r²SCAN with spin–orbit coupling gives Ta2Rh2GaSb in I-42d (remark: The undoped crystal's own electrons and holes change the coefficient by 10 μV/K or more up to 10¹⁹ per cm³ at 900 K, and the second set's often at heavier doping and lower temperature too. Those values, of which some even have their sign reversed, hang on the gap, and on giving electrons and holes the same relaxation time. HSE06 gives these bands a gap of 1.27 eV) a undoped Seebeck coefficient with scattering by density of states (600 K) of -647 μV/K and a undoped Seebeck coefficient with scattering by density of states (900 K) of -477 μV/K.
r²SCAN with spin–orbit coupling gives C11b WSi2 (remark: The undoped crystal's own electrons and holes change the coefficient by 10 μV/K or more up to 10²⁰ per cm³ at 300 K, up to 10²¹ at 600 K and up to 10²¹ at 900 K, and the second set's often at heavier doping and lower temperature too. Those values, of which some even have their sign reversed, hang on the overlap, and on giving electrons and holes the same relaxation time. HSE06 gives these bands no gap) a undoped Seebeck coefficient with scattering by density of states (300 K) of 0 μV/K, a undoped Seebeck coefficient with scattering by density of states (600 K) of -3 μV/K and a undoped Seebeck coefficient with scattering by density of states (900 K) of -7 μV/K.
r²SCAN with spin–orbit coupling gives CaMg2CrN4 in Pmn2_1 a undoped Seebeck coefficient with scattering by density of states (900 K) of -153 μV/K.
r²SCAN with spin–orbit coupling gives RbSb2 in C2/m (remark: The undoped crystal's own electrons and holes change the coefficient by 10 μV/K or more up to 10¹⁸ per cm³ at 600 K and up to 10¹⁹ at 900 K, and the second set's often at heavier doping and lower temperature too. Those values, of which some even have their sign reversed, hang on the gap, and on giving electrons and holes the same relaxation time. r2SCAN usually makes a gap too narrow. HSE06 gives these bands a gap of 0.83 eV) a undoped Seebeck coefficient with scattering by density of states (300 K) of -606 μV/K, a undoped Seebeck coefficient with scattering by density of states (600 K) of -66 μV/K and a undoped Seebeck coefficient with scattering by density of states (900 K) of 45 μV/K.
r²SCAN with spin–orbit coupling predicts that BaAg2GeSe2S2 in C2 (remark: The undoped crystal's own electrons and holes change the coefficient by 10 μV/K or more up to 10¹⁸ per cm³ at 900 K, and the second set's often at heavier doping and lower temperature too. Those values hang on the gap, and on giving electrons and holes the same relaxation time. r2SCAN usually makes a gap too narrow. HSE06 gives these bands a gap of 1.29 eV) has a undoped Seebeck coefficient with scattering by density of states (600 K) of 119 μV/K and a undoped Seebeck coefficient with scattering by density of states (900 K) of 100 μV/K.
HSE06 with spin–orbit coupling gives BaCu2SnS4 in P3_121 a undoped Seebeck coefficient with scattering by density of states (900 K) of -889 μV/K.
HSE06 with spin–orbit coupling gives Ca2Mg2CuP3 in P63/mmc a undoped Seebeck coefficient with scattering by density of states (900 K) of 118 μV/K.
r²SCAN with spin–orbit coupling gives C6H4N10S2Zn in C2/c (remark: The undoped crystal's own electrons and holes change the coefficient by 10 μV/K or more up to 10¹⁸ per cm³ at 900 K, and the second set's often at heavier doping and lower temperature too. Those values hang on the gap, and on giving electrons and holes the same relaxation time. r2SCAN usually makes a gap too narrow. HSE06 gives these bands a gap of 2.39 eV; The holes are so heavy that they may hop rather than move in bands, which the calculation assumes) a undoped Seebeck coefficient with scattering by density of states (900 K) of -532 μV/K.
HSE06 with spin–orbit coupling gives Ti3AlC2 in P6_3/mmc a undoped Seebeck coefficient with scattering by density of states (600 K) of 12 μV/K and a undoped Seebeck coefficient with scattering by density of states (900 K) of 14 μV/K.
HSE06 with spin–orbit coupling predicts that wurtz-stannite AgCd2GaSe4 in Pmn21 has a undoped Seebeck coefficient with scattering by density of states (900 K) of -818 μV/K.
r²SCAN with spin–orbit coupling gives Ca2CrN3 in P-1 (remark: The undoped crystal's own electrons and holes change the coefficient by 10 μV/K or more up to 10¹⁹ per cm³ at 900 K, and the second set's often at heavier doping and lower temperature too. Those values, of which some even have their sign reversed, hang on the gap, and on giving electrons and holes the same relaxation time. r2SCAN usually makes a gap too narrow. HSE06 gives these bands a gap of 2.04 eV) a undoped Seebeck coefficient with scattering by density of states (600 K) of -603 μV/K and a undoped Seebeck coefficient with scattering by density of states (900 K) of -452 μV/K.
r²SCAN with spin–orbit coupling predicts that BaCdSb2 in I4/mmm (remark: The undoped crystal's own electrons and holes change the coefficient by 10 μV/K or more up to 10²⁰ per cm³ at 300 K, up to 10²¹ at 600 K and up to 10²¹ at 900 K, and the second set's often at heavier doping and lower temperature too. Those values, of which some even have their sign reversed, hang on the overlap, and on giving electrons and holes the same relaxation time. r2SCAN can close a real gap) has a undoped Seebeck coefficient with scattering by density of states (300 K) of -58 μV/K, a undoped Seebeck coefficient with scattering by density of states (600 K) of -87 μV/K and a undoped Seebeck coefficient with scattering by density of states (900 K) of -97 μV/K.
r²SCAN with spin–orbit coupling predicts that defect chalcopyrite CdIn2Te4 has a undoped Seebeck coefficient with scattering by density of states (600 K) of -904 μV/K and a undoped Seebeck coefficient with scattering by density of states (900 K) of -603 μV/K.
r²SCAN with spin–orbit coupling gives Zn2Sn2AsP3 in C2 (remark: The undoped crystal's own electrons and holes change the coefficient by 10 μV/K or more up to 10¹⁸ per cm³ at 900 K, and the second set's often at heavier doping and lower temperature too. Those values hang on the gap, and on giving electrons and holes the same relaxation time. r2SCAN usually makes a gap too narrow. HSE06 gives these bands a gap of 1.37 eV) a undoped Seebeck coefficient with scattering by density of states (600 K) of -797 μV/K and a undoped Seebeck coefficient with scattering by density of states (900 K) of -528 μV/K.
r²SCAN with spin–orbit coupling gives YCuW2O8 in P-1 (remark: The undoped crystal's own electrons and holes change the coefficient by 10 μV/K or more up to 10¹⁸ per cm³ at 900 K, and the second set's often at heavier doping and lower temperature too. Those values hang on the gap, and on giving electrons and holes the same relaxation time. r2SCAN usually makes a gap too narrow. HSE06 gives these bands a gap of 2.35 eV) a undoped Seebeck coefficient with scattering by density of states (600 K) of -786 μV/K and a undoped Seebeck coefficient with scattering by density of states (900 K) of -570 μV/K.
r²SCAN with spin–orbit coupling gives Ba2Zn2Sb2O in P6_3/mmc (remark: The undoped crystal's own electrons and holes change the coefficient by 10 μV/K or more up to 10¹⁹ per cm³ at 900 K, and the second set's often at heavier doping and lower temperature too. Those values hang on the gap, and on giving electrons and holes the same relaxation time. r2SCAN usually makes a gap too narrow. HSE06 gives these bands a gap of 0.85 eV) a undoped Seebeck coefficient with scattering by density of states (600 K) of 406 μV/K and a undoped Seebeck coefficient with scattering by density of states (900 K) of 227 μV/K.
r²SCAN with spin–orbit coupling gives Li2MgPb in Fm-3m (remark: The undoped crystal's own electrons and holes change the coefficient by 10 μV/K or more up to 10²¹ per cm³ at 300 K, up to 10²¹ at 600 K and up to 10²¹ at 900 K, and the second set's often at heavier doping and lower temperature too. Those values hang on the overlap, and on giving electrons and holes the same relaxation time. r2SCAN can close a real gap. HSE06 gives these bands no gap) a undoped Seebeck coefficient with scattering by density of states (300 K) of -1 μV/K, a undoped Seebeck coefficient with scattering by density of states (600 K) of -4 μV/K and a undoped Seebeck coefficient with scattering by density of states (900 K) of -6 μV/K.
HSE06 with spin–orbit coupling predicts that Y3Ag3TiS8 in R-3m has a undoped Seebeck coefficient with scattering by density of states (900 K) of 924 μV/K.
HSE06 with spin–orbit coupling gives rhombohedral AgBiSe2 in R-3m a undoped Seebeck coefficient with scattering by density of states (300 K) of -545 μV/K, a undoped Seebeck coefficient with scattering by density of states (600 K) of -275 μV/K and a undoped Seebeck coefficient with scattering by density of states (900 K) of -170 μV/K.
r²SCAN with spin–orbit coupling predicts that AgCuZnGeTe4 in I-4 (remark: The undoped crystal's own electrons and holes change the coefficient by 10 μV/K or more up to 10²⁰ per cm³ at 300 K, up to 10²⁰ at 600 K and up to 10²⁰ at 900 K, and the second set's often at heavier doping and lower temperature too. Those values, of which some even have their sign reversed, hang on the overlap, and on giving electrons and holes the same relaxation time. r2SCAN can close a real gap. HSE06 gives these bands a gap of 0.19 eV) has a undoped Seebeck coefficient with scattering by density of states (300 K) of -26 μV/K, a undoped Seebeck coefficient with scattering by density of states (600 K) of -32 μV/K and a undoped Seebeck coefficient with scattering by density of states (900 K) of -25 μV/K.
HSE06 with spin–orbit coupling predicts that Ba3Sn2 in P4_32_12 has a undoped Seebeck coefficient with scattering by density of states (600 K) of -427 μV/K and a undoped Seebeck coefficient with scattering by density of states (900 K) of -268 μV/K.
HSE06 with spin–orbit coupling gives Sr5Sn3 in I4/mcm a undoped Seebeck coefficient with scattering by density of states (600 K) of -10 μV/K and a undoped Seebeck coefficient with scattering by density of states (900 K) of -21 μV/K.
r²SCAN with spin–orbit coupling predicts that Ba4Te2SeS in P2/m has a undoped Seebeck coefficient with scattering by density of states (900 K) of -458 μV/K.
HSE06 with spin–orbit coupling predicts that cubic ScH3 has a undoped Seebeck coefficient with scattering by density of states (300 K) of 46 μV/K, a undoped Seebeck coefficient with scattering by density of states (600 K) of 109 μV/K and a undoped Seebeck coefficient with scattering by density of states (900 K) of 116 μV/K.